Computed values

At the PET-OMat-S (machine-learned potential) level, Cu2ScLaCa2Se6 (P-1) (2/2 superlattice) shows a bulk modulus B of 48 GPa.

According to DFT (PBEsol), NiF3 (Pm-3m) (lattice parameters set to TiF3 values) has a bulk modulus B of 27 GPa.

At the r2SCAN meta-GGA level, RhCuAg2F6 (P2_1/c) shows a bulk modulus B of 91 GPa.

According to rVV10, W2SnSe6 (C2/m) has a bulk modulus B of 39 GPa.

According to r2SCAN+rVV10, TaBS (R-3m) has a bulk modulus B of 85 GPa.

At the SevenNet-0 (machine-learned potential) level, Sc6Al2CO (Fm-3m) shows a bulk modulus B of 94 GPa.

At the MACE-MPA-0 (machine-learned potential) level, Al2Ni4TiSc (P4/mmm) shows a bulk modulus B of 140 GPa.

According to r2SCAN meta-GGA, BPO3 (R3) has a bulk modulus B of 88 GPa.

According to r2SCAN+rVV10, Ba2GeSe4 (P21/m) has a bulk modulus B of 31 GPa.

At the HSE06 hybrid DFT level, MnSrSO6 (P312) shows a bulk modulus B of 133 GPa.

At the r2SCAN+U level, VCrAsO6 (P4_2nm) shows a bulk modulus B of 249 GPa.

According to r2SCAN+rVV10, C10H14N2O8P2Zn2 (P21/c) has a bulk modulus B of 23 GPa.